LiBaInF6 (lithium barium indium fluoride) (#163)
functional: r²SCAN
effective mass of electrons: 0.63 m0

nickel chromate (NiCrO4) (#63)
functional: r2SCAN+U
ΔHf: -1.56 eV/atom

sodium hexafluoroplatinate (Na2PtF6) (#150)
functional: r²SCAN
remark: signs depend on the cell's orientation
NLO coefficient d11: -0.01 pm/V

intermetallic RhCu2 (#164), Co at the Rh position (CoRh), 1 out of 9
functional: PBEsol
electronic density of states near the Fermi level (within about 0.4 eV): 0.776 states/eV per atom
degree of spin polarisation around EF: -12.43 %
M_tot per cell: 2.557 Bohr magnetons
maximum atom-resolved spin moment: 1.560 Bohr magnetons

pyrite-type osmium diselenide
functional: PBE
a-axis length: 6.009 Å
measured: a = 5.94 Å (C2 (pyrite type), diffraction)

V6NiGe (Pm-3)
functional: r²SCAN
elastic constant C11: 358 GPa
elastic constant C12: 121 GPa
elastic constant C44: 85.6 GPa

Ti2Sn (I4/mmm)
functional: r²SCAN
Ti-site Vzz: -0.55 ×10²¹ V/m²
η of the EFG at Ti: 0.93
Ti quadrupolar coupling constant CQ (absolute value): 3.29 MHz
frequency of the uppermost Ti NQR line: 0.639 MHz
Sn-site Vzz: -6.93 ×10²¹ V/m²
η of the EFG at Sn: 0.40

CuAu-ordered AlGaN2, N-on-Ga antisite defect (NGa)
functional: HSE06
double donor level (+2/+1) above Ev: 1.11 eV
double donor level (+2/+1) below Ec: 3.05 eV
donor level (+1/0) above Ev: 2.07 eV
donor level (+1/0) below Ec: 2.09 eV
acceptor level (0/-1) above Ev: 2.51 eV
acceptor level (0/-1) below Ec: 1.66 eV

Ho2O4SSi (#57), 600 K
functional: r²SCAN
κL,a: 1.6 W m⁻¹ K⁻¹
κL,b: 2.7 W m⁻¹ K⁻¹
lattice part of the thermal conductivity along c: 1.6 W m⁻¹ K⁻¹

Rb3LiPu2S6 (rubidium lithium plutonium sulfide) (#12)
functional: HSE06
computed bandgap: 1.65 eV

In2Ti5N3 (R-3m)
functional: r²SCAN
ρ (I ∥ a) at 300 K: 54 micro-ohm cm
electrical resistivity along the c axis at 300 K: 73 micro-ohm cm

intermetallic SrPdIn (#57)
functional: r²SCAN
imaginary part of the interband dielectric function at 3 eV: 5.5
imaginary part of the interband dielectric function at 5 eV: 4.2

CaAl2Se4 (calcium aluminum selenide) (#97)
functional: r2SCAN+rVV10
electron effective mass mn* (density of states): 0.75 m0
effective density of states for electrons at T = 300 K: 1.6e+19 cm⁻³
ΔE to next CB: 0.93 eV
hole mass: 0.86 m0
hole DOS mass mdh: 2.0 m0
Nv at 300 K: 7e+19 cm⁻³

InAl3O6 (indium aluminum oxide) (#148)
functional: r²SCAN
cell volume per atom: 9.5 Å3/atom

Na3PuV2S6 (sodium plutonium vanadium sulfide) (#12)
functional: r²SCAN
computed minimum direct band gap: 0.17 eV
bandgap calculated with spin–orbit coupling (SOC): 0.13 eV

BaY2ZnO5 (Pnma)
functional: r²SCAN
bulk modulus: 138 GPa